DFT results

According to HSE06 + spin-orbit coupling, holes in YWN3 (R3c) has a Seebeck coefficient at 900 K (doping 1e+18 per cm³) of 828 μV/K, a Seebeck coefficient at 900 K (doping 1e+19 per cm³) of 629 μV/K, a Seebeck coefficient at 900 K (doping 1e+20 per cm³) of 431 μV/K and a Seebeck coefficient at 900 K (doping 1e+21 per cm³) of 236 μV/K.

According to r²SCAN + spin-orbit coupling, holes in Sn4TeSe2S (P2/m) (remark: The undoped crystal's own electrons and holes change the coefficient by 10 μV/K or more up to 10¹⁹ per cm³ at 300 K, up to 10²⁰ at 600 K and up to 10²⁰ at 900 K, and the second set's often at heavier doping and lower temperature too. Those values, of which some even have their sign reversed, hang on the overlap, and on giving electrons and holes the same relaxation time. r2SCAN can close a real gap. HSE06 gives these bands no gap) has a Seebeck coefficient at 900 K (doping 1e+18 per cm³) of 9 μV/K, a Seebeck coefficient at 900 K (doping 1e+19 per cm³) of 17 μV/K, a Seebeck coefficient at 900 K (doping 1e+20 per cm³) of 97 μV/K and a Seebeck coefficient at 900 K (doping 1e+21 per cm³) of 103 μV/K.

At the HSE06 + spin-orbit coupling level, holes in Zr₂Pd₂InSb (I4̄2d) shows a Seebeck coefficient at 900 K (doping 1e+18 per cm³) of -145 μV/K, a Seebeck coefficient at 900 K (doping 1e+19 per cm³) of 204 μV/K, a Seebeck coefficient at 900 K (doping 1e+20 per cm³) of 344 μV/K and a Seebeck coefficient at 900 K (doping 1e+21 per cm³) of 166 μV/K.

At the HSE06 + spin-orbit coupling level, holes in Sr₅Mo₂N₇ (P1̄) (remark: The holes are so heavy that they may hop rather than move in bands, which the calculation assumes) shows a Seebeck coefficient at 900 K (doping 1e+18 per cm³) of 704 μV/K, a Seebeck coefficient at 900 K (doping 1e+19 per cm³) of 506 μV/K, a Seebeck coefficient at 900 K (doping 1e+20 per cm³) of 306 μV/K and a Seebeck coefficient at 900 K (doping 1e+21 per cm³) of 86 μV/K.

At the r²SCAN + spin-orbit coupling level, electrons in KNaNdTaO5 (P4/nmm) shows a Seebeck coefficient at 900 K (doping 1e+18 per cm³) of -626 μV/K, a Seebeck coefficient at 900 K (doping 1e+19 per cm³) of -428 μV/K, a Seebeck coefficient at 900 K (doping 1e+20 per cm³) of -234 μV/K and a Seebeck coefficient at 900 K (doping 1e+21 per cm³) of -74 μV/K.

At the r²SCAN + spin-orbit coupling level, holes in silver sesquioxide (Fdd2) (remark: The undoped crystal's own electrons and holes change the coefficient by 10 μV/K or more up to 10¹⁹ per cm³ at 600 K and up to 10²⁰ at 900 K, and the second set's often at heavier doping and lower temperature too. Those values, of which some even have their sign reversed, hang on the gap, and on giving electrons and holes the same relaxation time. r2SCAN usually makes a gap too narrow. HSE06 gives these bands a gap of 1.71 eV) shows a Seebeck coefficient at 900 K (doping 1e+18 per cm³) of -350 μV/K, a Seebeck coefficient at 900 K (doping 1e+19 per cm³) of -276 μV/K, a Seebeck coefficient at 900 K (doping 1e+20 per cm³) of 332 μV/K and a Seebeck coefficient at 900 K (doping 1e+21 per cm³) of 274 μV/K.

At the r²SCAN + spin-orbit coupling level, holes in Sr₃Al₄O₉ (P1̄) (remark: The holes are so heavy that they may hop rather than move in bands, which the calculation assumes) shows a Seebeck coefficient at 900 K (doping 1e+18 per cm³) of 841 μV/K, a Seebeck coefficient at 900 K (doping 1e+19 per cm³) of 642 μV/K, a Seebeck coefficient at 900 K (doping 1e+20 per cm³) of 444 μV/K and a Seebeck coefficient at 900 K (doping 1e+21 per cm³) of 245 μV/K.

At the HSE06 + spin-orbit coupling level, electrons in Ba2PtO3 (Immm) shows a Seebeck coefficient at 900 K (doping 1e+18 per cm³) of -715 μV/K, a Seebeck coefficient at 900 K (doping 1e+19 per cm³) of -517 μV/K, a Seebeck coefficient at 900 K (doping 1e+20 per cm³) of -320 μV/K and a Seebeck coefficient at 900 K (doping 1e+21 per cm³) of -129 μV/K.

At the HSE06 + spin-orbit coupling level, electrons as charge carriers in Ba₂SrSnS₄ (Imma) shows a Seebeck coefficient at 900 K (doping 1e+18 per cm³) of -628 μV/K, a Seebeck coefficient at 900 K (doping 1e+19 per cm³) of -432 μV/K, a Seebeck coefficient at 900 K (doping 1e+20 per cm³) of -252 μV/K and a Seebeck coefficient at 900 K (doping 1e+21 per cm³) of -110 μV/K.

According to r²SCAN + spin-orbit coupling, electrons as charge carriers in AgBi₂InS₅ (Cmc2₁) (remark: The undoped crystal's own electrons and holes change the coefficient by 10 μV/K or more up to 10¹⁸ per cm³ at 900 K, and the second set's often at heavier doping and lower temperature too. Those values hang on the gap, and on giving electrons and holes the same relaxation time. r2SCAN usually makes a gap too narrow. HSE06 gives these bands a gap of 1.51 eV) has a Seebeck coefficient at 900 K (doping 1e+18 per cm³) of -491 μV/K, a Seebeck coefficient at 900 K (doping 1e+19 per cm³) of -457 μV/K, a Seebeck coefficient at 900 K (doping 1e+20 per cm³) of -268 μV/K and a Seebeck coefficient at 900 K (doping 1e+21 per cm³) of -107 μV/K.

According to r²SCAN + spin-orbit coupling, holes in YNbN₂ (P6₃/mmc) (remark: The undoped crystal's own electrons and holes change the coefficient by 10 μV/K or more up to 10¹⁸ per cm³ at 300 K, up to 10¹⁹ at 600 K and up to 10²⁰ at 900 K, and the second set's often at heavier doping and lower temperature too. Those values hang on the gap, and on giving electrons and holes the same relaxation time. r2SCAN usually makes a gap too narrow. HSE06 gives these bands a gap of 0.35 eV) has a Seebeck coefficient at 900 K (doping 1e+19 per cm³) of 30 μV/K and a Seebeck coefficient at 900 K (doping 1e+20 per cm³) of 97 μV/K.

At the HSE06 + spin-orbit coupling level, holes in Ca2MoO5 (C2) shows a Seebeck coefficient at 900 K (doping 1e+18 per cm³) of 803 μV/K, a Seebeck coefficient at 900 K (doping 1e+19 per cm³) of 605 μV/K, a Seebeck coefficient at 900 K (doping 1e+20 per cm³) of 407 μV/K and a Seebeck coefficient at 900 K (doping 1e+21 per cm³) of 210 μV/K.

At the r²SCAN + spin-orbit coupling level, holes in CaSbAsO₆ (P3̄1c) (remark: The holes are so heavy that they may hop rather than move in bands, which the calculation assumes) shows a Seebeck coefficient at 900 K (doping 1e+18 per cm³) of 901 μV/K, a Seebeck coefficient at 900 K (doping 1e+19 per cm³) of 703 μV/K, a Seebeck coefficient at 900 K (doping 1e+20 per cm³) of 504 μV/K and a Seebeck coefficient at 900 K (doping 1e+21 per cm³) of 307 μV/K.

According to r²SCAN + spin-orbit coupling, holes in Li8N2Se (I41md) (remark: The holes are so heavy that they may hop rather than move in bands, which the calculation assumes) has a Seebeck coefficient at 900 K (doping 1e+18 per cm³) of 864 μV/K, a Seebeck coefficient at 900 K (doping 1e+19 per cm³) of 666 μV/K, a Seebeck coefficient at 900 K (doping 1e+20 per cm³) of 468 μV/K and a Seebeck coefficient at 900 K (doping 1e+21 per cm³) of 266 μV/K.

At the HSE06 + spin-orbit coupling level, electrons as charge carriers in Ba₅As₂OS (Cmc2₁) shows a Seebeck coefficient at 900 K (doping 1e+18 per cm³) of -548 μV/K, a Seebeck coefficient at 900 K (doping 1e+19 per cm³) of -354 μV/K and a Seebeck coefficient at 900 K (doping 1e+20 per cm³) of -169 μV/K.

According to HSE06 + spin-orbit coupling, electrons as charge carriers in In₇RhGeO₈ (F4̄3m) has a Seebeck coefficient at 900 K (doping 1e+18 per cm³) of -439 μV/K, a Seebeck coefficient at 900 K (doping 1e+19 per cm³) of -247 μV/K and a Seebeck coefficient at 900 K (doping 1e+20 per cm³) of -94 μV/K.